DFT results

r2SCAN+rVV10 gives GaIrS3 in P21/m, No. 11 a mean Bader basin volume (Ga) of 13.6 Å³, a mean Bader basin volume (Ir) of 15.8 Å³ and a mean Bader basin volume (S) of 23.6 Å³.
r2SCAN+U predicts that FeRhSbO6 in P-31c, No. 163 has a mean Bader basin volume (Fe) of 8.0 Å³, a mean Bader basin volume (Rh) of 10.7 Å³, a mean Bader basin volume (Sb) of 9.0 Å³ and a mean Bader basin volume (O) of 11.7 Å³.
DFT (r2SCAN) gives Na2HgCdF6 in P21/c, No. 14 a mean Bader basin volume (Na) of 8.6 Å³, a mean Bader basin volume (Hg) of 18.8 Å³, a mean Bader basin volume (Cd) of 14.3 Å³ and a mean Bader basin volume (F) of 15.5 Å³.
DFT (r2SCAN) predicts that MnPd3Sn in C2/c, No. 15 has a mean Bader basin volume (Mn) of 11.4 Å³, a mean Bader basin volume (Pd) of 17.4 Å³ and a mean Bader basin volume (Sn) of 16.4 Å³.
DFT (r2SCAN) gives Ti4MoCo5 in P4/mmm, No. 123 a mean Bader basin volume (Ti) of 9.9 Å³, a mean Bader basin volume (Mo) of 15.2 Å³ and a mean Bader basin volume (Co) of 15.8 Å³.
DFT (r2SCAN) predicts that La2Pd4CuAs3 in P-4m2, No. 115 has a mean Bader basin volume (La) of 21.5 Å³, a mean Bader basin volume (Pd) of 18.9 Å³, a mean Bader basin volume (Cu) of 14.1 Å³ and a mean Bader basin volume (As) of 19.6 Å³.
DFT (r2SCAN) gives Nb2FePt9 in P4/mmm, No. 123 a mean Bader basin volume (Nb) of 11.5 Å³, a mean Bader basin volume (Fe) of 10.2 Å³ and a mean Bader basin volume (Pt) of 16.8 Å³.
r2SCAN+rVV10 gives C10H9CuN2O8 in P-1, No. 2 a mean Bader basin volume (N) of 11.5 Å³, a mean Bader basin volume (H) of 2.7 Å³, a mean Bader basin volume (Cu) of 15.0 Å³, a mean Bader basin volume (C) of 7.6 Å³ and a mean Bader basin volume (O) of 16.6 Å³.
DFT (r2SCAN) gives ScPt2Ga in Cmcm, No. 63 a mean Bader basin volume (Sc) of 10.1 Å³, a mean Bader basin volume (Pt) of 21.8 Å³ and a mean Bader basin volume (Ga) of 12.4 Å³.
DFT (r2SCAN) predicts that Mg2Hf2Ir3 in R-3m, No. 166 has a mean Bader basin volume (Mg) of 6.5 Å³, a mean Bader basin volume (Hf) of 13.4 Å³ and a mean Bader basin volume (Ir) of 29.3 Å³.
DFT (r2SCAN) predicts that Y3SeS2 in P-3m1, No. 164 has a mean Bader basin volume (Y) of 15.6 Å³, a mean Bader basin volume (Se) of 31.0 Å³ and a mean Bader basin volume (S) of 27.1 Å³.
r2SCAN+rVV10 predicts that C15H14N4O6 in P-1, No. 2 has a mean Bader basin volume (C) of 9.4 Å³, a mean Bader basin volume (H) of 5.8 Å³, a mean Bader basin volume (O) of 14.9 Å³ and a mean Bader basin volume (N) of 10.2 Å³.
DFT (r2SCAN) gives CaMg8Cu4 in I4/mmm, No. 139 a mean Bader basin volume (Ca) of 15.6 Å³, a mean Bader basin volume (Mg) of 9.8 Å³ and a mean Bader basin volume (Cu) of 37.5 Å³.
DFT (r2SCAN) gives CrRh5Ga4 in Pmmm, No. 47 a mean Bader basin volume (Cr) of 10.7 Å³, a mean Bader basin volume (Rh) of 16.5 Å³ and a mean Bader basin volume (Ga) of 10.7 Å³.
DFT (r2SCAN) predicts that Nd4PdO7 in P-1, No. 2 has a mean Bader basin volume (Nd) of 16.5 Å³, a mean Bader basin volume (Pd) of 17.3 Å³ and a mean Bader basin volume (O) of 13.9 Å³.
r2SCAN+rVV10 predicts that C12H4O2S5 in P-1, No. 2 has a mean Bader basin volume (C) of 10.5 Å³, a mean Bader basin volume (H) of 6.0 Å³, a mean Bader basin volume (O) of 18.0 Å³ and a mean Bader basin volume (S) of 20.8 Å³.
DFT (r2SCAN) gives CaTiPt2Al in I-4m2 a mean Bader basin volume (Ca) of 13.6 Å³, a mean Bader basin volume (Ti) of 10.9 Å³, a mean Bader basin volume (Pt) of 32.1 Å³ and a mean Bader basin volume (Al) of 7.6 Å³.
DFT (r2SCAN) predicts that Pd6Ag2Au in Fmmm, No. 69 has a mean Bader basin volume (Pd) of 15.5 Å³, a mean Bader basin volume (Ag) of 15.1 Å³ and a mean Bader basin volume (Au) of 17.8 Å³.
r2SCAN+U predicts that Ba2NpNbO6 in C2/m, No. 12 has a mean Bader basin volume (Ba) of 23.4 Å³, a mean Bader basin volume (Np) of 17.7 Å³, a mean Bader basin volume (Nb) of 9.0 Å³ and a mean Bader basin volume (O) of 14.2 Å³.
DFT (r2SCAN) gives TiNi4Ir in F-43m, No. 216 a mean Bader basin volume (Ti) of 9.2 Å³, a mean Bader basin volume (Ni) of 10.7 Å³ and a mean Bader basin volume (Ir) of 18.7 Å³.
DFT (r2SCAN) predicts that ordered LaIn0.8Ga0.2 in P4/mmm, No. 123 has a mean Bader basin volume (La) of 26.1 Å³, a mean Bader basin volume (In) of 35.2 Å³ and a mean Bader basin volume (Ga) of 30.2 Å³.
r2SCAN+U predicts that Ba2FeO4 in Pnma, No. 62 has a mean Bader basin volume (Ba) of 23.7 Å³, a mean Bader basin volume (Fe) of 8.7 Å³ and a mean Bader basin volume (O) of 15.4 Å³.
r2SCAN+rVV10 gives C20H22N4O6 in P-1, No. 2 a mean Bader basin volume (C) of 9.7 Å³, a mean Bader basin volume (H) of 5.8 Å³, a mean Bader basin volume (O) of 16.6 Å³ and a mean Bader basin volume (N) of 10.6 Å³.
DFT (r2SCAN) gives YHfPd2 in P4/mmm, No. 123 a mean Bader basin volume (Y) of 16.3 Å³, a mean Bader basin volume (Hf) of 13.7 Å³ and a mean Bader basin volume (Pd) of 24.9 Å³.
DFT (r2SCAN) predicts that ZrTiSe3 in C2/m, No. 12 has a mean Bader basin volume (Zr) of 13.8 Å³, a mean Bader basin volume (Ti) of 10.8 Å³ and a mean Bader basin volume (Se) of 29.0 Å³.
DFT (r2SCAN) predicts that Kurrol's salt (NaPO3) in P21/c, No. 14 has a mean Bader basin volume (Na) of 8.7 Å³, a mean Bader basin volume (P) of 2.9 Å³ and a mean Bader basin volume (O) of 17.4 Å³.
r2SCAN+rVV10 predicts that C14H8CuN4S2 in C2/c, No. 15 has a mean Bader basin volume (Cu) of 10.2 Å³, a mean Bader basin volume (C) of 10.4 Å³, a mean Bader basin volume (N) of 15.4 Å³, a mean Bader basin volume (H) of 6.5 Å³ and a mean Bader basin volume (S) of 28.6 Å³.
r2SCAN+rVV10 predicts that C11H18Cl2N4OZn in P-1, No. 2 has a mean Bader basin volume (N) of 12.4 Å³, a mean Bader basin volume (H) of 5.6 Å³, a mean Bader basin volume (Zn) of 11.7 Å³, a mean Bader basin volume (C) of 9.4 Å³, a mean Bader basin volume (O) of 18.8 Å³ and a mean Bader basin volume (Cl) of 32.4 Å³.
DFT (r2SCAN) gives Mg2AgGa3 in Pmm2, No. 25 a mean Bader basin volume (Mg) of 6.6 Å³, a mean Bader basin volume (Ag) of 25.4 Å³ and a mean Bader basin volume (Ga) of 23.4 Å³.
DFT (r2SCAN) gives LiCaPdF6 in P42nm, No. 102 a mean Bader basin volume (Li) of 3.3 Å³, a mean Bader basin volume (Ca) of 11.7 Å³, a mean Bader basin volume (Pd) of 12.4 Å³ and a mean Bader basin volume (F) of 15.0 Å³.
DFT (r2SCAN) predicts that Na2AgNbSe4 in I-42m, No. 121 has a mean Bader basin volume (Na) of 10.5 Å³, a mean Bader basin volume (Ag) of 21.5 Å³, a mean Bader basin volume (Nb) of 15.0 Å³ and a mean Bader basin volume (Se) of 34.5 Å³.
DFT (r2SCAN) gives CaRhAl11 in C2/m, No. 12 a mean Bader basin volume (Ca) of 13.9 Å³, a mean Bader basin volume (Rh) of 32.2 Å³ and a mean Bader basin volume (Al) of 15.8 Å³.